Computed values

r2SCAN+U+rVV10 shifted to the HSE06 gap predicts that NiSnBr6 (space group P-31c) has a n_∞ of 2.10, a high-frequency dielectric constant of 4.40, an index of refraction n for 589 nm light of 2.20, a Δn(λ → ∞) of 0.040, a birefringence value (Δn) at λ = 589 nm of 0.046 and an Abbe number of 12.

r2SCAN gives strontium dioxide (SrO2) (space group C2/c) a modulus of elasticity in shear of 33 GPa and a tensile modulus of 87 GPa.

r2SCAN+rVV10 predicts that KNa2CuBr4 (space group Cmcm) has an energy separation ΔE to the next valence band of 0.00 eV.

r2SCAN gives Co2Ni6Rh (space group C2/m) a V_zz at the Co nucleus of 1.87 ×10²¹ V/m², a η of the EFG at Co of 0.76, an unsigned quadrupole coupling constant (QCC) of Co of 19.0 MHz, a maximum cobalt nuclear quadrupole resonance (NQR) frequency of 3.82 MHz, a V_zz at the Rh nucleus of -2.09 ×10²¹ V/m² and a η of the EFG at Rh of 0.57.

r2SCAN gives Ni3Bi2 (space group Ibam) a V_zz at the Bi nucleus of 31.5 ×10²¹ V/m², a η of the EFG at Bi of 0.45, an unsigned quadrupole coupling constant (QCC) of Bi of 321 MHz and a maximum bismuth nuclear quadrupole resonance (NQR) frequency of 52.6 MHz.

HSE06 predicts that CsAuS2 (space group P4/mbm) has a computed minimum direct band gap of 2.488 eV.

r2SCAN+rVV10 gives AgNb2PS10 (space group C2/c) a conduction-band effective mass of 1.40 m_0.

r2SCAN+rVV10 gives La6Ru2PtCl3 (space group C2/m) an interband imaginary permittivity ε″ at 3 eV of 13 and an interband imaginary permittivity ε″ at 5 eV of 8.2.

r2SCAN gives Zr3Cu2In3 (space group P-62m) a reflectance at 450 nm of 48 %, a reflectance at 550 nm of 55 %, a reflectance at 633 nm of 53 % and a reflectance at 650 nm of 54 %.

HSE06 gives LiPaI6 (space group C2) a computed minimum direct band gap of 2.46 eV, a computed band gap with SOC of 2.17 eV and a computed E_g^dir (with SOC) of 2.21 eV.

r2SCAN gives Li2La2Si3 (space group Cmcm) a formation energy of -0.69 eV per atom.

r2SCAN+U gives Cr8O21 (space group P-1) a modulus of elasticity in shear of 17 GPa and a tensile modulus of 43 GPa.